Compound & Space group & Functional & T$_{c}$ using a Morel–Anderson pseudopotential μ* of 0.10 [K] & T$_{c}$ using a Morel–Anderson pseudopotential μ* of 0.16 [K] \\
\hline
Cu$_{6}$ZnGe & P$\bar{6}$m2 & r2SCAN & 0.00 & 0.00 \\